Computed values

AlNaSe4Sn [No. 82]
functional: DFT-PBEsol
cell volume: 401.8 Å³
number of atoms in the cell: 14

Al3O6V [No. 146]
functional: PET-OMat-S (machine-learned potential)
unit cell volume (hexagonal axes): 277.6 Å³
number of formula units Z: 3

DyGeRh [No. 62]
functional: DFT-r2SCAN
unit cell volume: 222.7 Å³
number of formula units Z: 4

Cd5S2Se3 [No. 119]
functional: optB86b-vdW
conventional cell volume (20 atoms): 551.4 Å³